Calculated properties

compound & functional & remark & result \\
\hline
amorphous Si47Y31Al22 oxide & r²SCAN+rVV10 & a learned potential made the glass & mean Born charge (Al) 2.77 e; mean Born charge (O) -1.88 e; mean Born charge (Si) 3.22 e; mean Born charge (Y) 3.65 e \\
amorphous Si–Al–Zr–O–N (22.5 at.% Si, 11.7 at.% Al, 4.7 at.% Zr, 39.8 at.% O and 21.4 at.% N) & r²SCAN+rVV10 & a learned potential made the glass & mean Born charge (Al) 2.84 e; mean Born charge (N) -2.33 e; mean Born charge (O) -1.98 e; mean Born charge (Si) 3.26 e; mean Born charge (Zr) 4.51 e \\
amorphous Ta–La–Hf–O (12.3 at.% Ta, 12 at.% La, 9 at.% Hf and 66.7 at.% O) & r²SCAN+rVV10 & a learned potential made the glass & mean Born charge (Hf) 4.96 e; mean Born charge (La) 4.31 e; mean Born charge (O) -2.49 e; mean Born charge (Ta) 5.70 e \\
amorphous Si56Al32Zr12 oxide & r²SCAN+rVV10 & a learned potential made the glass & mean Born charge (Al) 2.74 e; mean Born charge (O) -1.76 e; mean Born charge (Si) 3.28 e; mean Born charge (Zr) 4.32 e \\
amorphous Zr–Hf–Al–O (12.6 at.% Zr, 12.3 at.% Hf, 10.2 at.% Al and 65 at.% O) & r²SCAN+rVV10 & a learned potential made the glass & mean Born charge (Al) 3.06 e; mean Born charge (Hf) 4.88 e; mean Born charge (O) -2.36 e; mean Born charge (Zr) 4.99 e \\
amorphous GeSbTeSe (atomic ratio Ge:Sb:Te:Se = 20:22:27:31) & r²SCAN+rVV10 & a learned potential made the glass & mean Born charge (Ge) 2.26 e; mean Born charge (Sb) 2.99 e; mean Born charge (Se) -2.17 e; mean Born charge (Te) -1.66 e \\
amorphous Sn–In–Zn–O (26.5 at.% Sn, 5.7 at.% In, 3.2 at.% Zn and 64.7 at.% O) & r²SCAN+rVV10 & a learned potential made the glass & mean Born charge (In) 3.41 e; mean Born charge (O) -2.09 e; mean Born charge (Sn) 4.09 e; mean Born charge (Zn) 2.24 e \\
amorphous Si–Mg–B–O–N (26.8 at.% Si, 8.7 at.% Mg, 3.9 at.% B, 45.4 at.% O and 15.1 at.% N) & r²SCAN+rVV10 & a learned potential made the glass & mean Born charge (B) 2.06 e; mean Born charge (Mg) 2.04 e; mean Born charge (N) -2.03 e; mean Born charge (O) -1.75 e; mean Born charge (Si) 3.17 e \\
amorphous Hf78Ba22 oxide & r²SCAN+rVV10 & a learned potential made the glass & mean Born charge (Ba) 2.82 e; mean Born charge (Hf) 4.75 e; mean Born charge (O) -2.43 e \\
amorphous Sn–Ga–Zn–O (26.6 at.% Sn, 4.6 at.% Ga, 4.3 at.% Zn and 64.5 at.% O) & r²SCAN+rVV10 & a learned potential made the glass & mean Born charge (Ga) 3.07 e; mean Born charge (O) -2.06 e; mean Born charge (Sn) 4.10 e; mean Born charge (Zn) 2.26 e \\